HSE06+D3(BJ) predicts that trigonal Ti2Pt3S4Se6 [P3m1] (pressure: 8 GPa) has a density of states within about 0.4 eV of the Fermi level of 0.178 states/eV per atom.
WC gives CaLaCu2Si2Ge2 [Amm2] (1 + 1 superlattice) a density of states within about 0.4 eV of the Fermi level of 0.324 states/eV per atom.
GGA-PBEsol gives Ca2Mg10AlIn2Ga [C2] (remark: doubtful) a density of states within about 0.4 eV of the Fermi level of 0.353 states/eV per atom.
HISS gives the point defect F(N) (next to 6 Zr) in tetragonal HfZr3N4 [P4/mmm] (substituted fraction x = 1/16) a density of states within about 0.4 eV of the Fermi level of 0.289 states/eV per atom.
r2SCAN+SOC gives a neutral Cu vacancy in Au4Cu [C2/m] (30-atom cell) a density of states within about 0.4 eV of the Fermi level of 0.284 states/eV per atom.
HSE06 predicts that monoclinic Sn7Ge6Pb2Si [Pm] has a density of states within about 0.4 eV of the Fermi level of 0.051 states/eV per atom and an energy of mixing from Sn7Ge6Si3 and Sn7Ge6Pb3 in the Pm structure of 10.85 meV/atom.
GGA-PBEsol gives monoclinic Co2PtNi8 [C2/m] a density of states within about 0.4 eV of the Fermi level of 1.294 states/eV per atom, a spin polarisation near the Fermi level of -59.94 % and a largest spin moment on one atom of 1.778 μB.
r²SCAN gives monoclinic Hf4Pt2In5 [P2/m] (-1.5% biaxial strain parallel to (001)) a density of states within about 0.4 eV of the Fermi level of 0.476 states/eV per atom, an energy relative to the unstrained cell of 5.086 meV/atom and a mean in-plane stress, positive in tension of -2.168 GPa.
rVV10 predicts that monoclinic Au3F8 [P2_1/c] has a density of states within about 0.4 eV of the Fermi level of 0.274 states/eV per atom.
r²SCAN gives Pd substituting for Ag (next to 3 In and 6 Sr) in SrAgIn [P31m] (1 in 9) a density of states within about 0.4 eV of the Fermi level of 0.542 states/eV per atom.
LDA gives monoclinic HfTiAg2 [P2_1/m] (2/2 SL) (remark: doubtful: the average over energy may be far from the value at the Fermi level itself, and can even change the other way) a density of states within about 0.4 eV of the Fermi level of 0.550 states/eV per atom.
GGA-PBEsol gives orthorhombic Fe4CoIr7 [Cmmm] (remark: not the ground state) a density of states within about 0.4 eV of the Fermi level of 1.247 states/eV per atom, a spin polarisation near the Fermi level of 2.27 %, a shear modulus (Hill average) of 173.6 GPa, a Young's modulus (Hill average) of 420.2 GPa, a highest zone-centre vibration of the computed cell of 264.6 cm⁻¹ and a largest spin moment on one atom of 2.016 μB.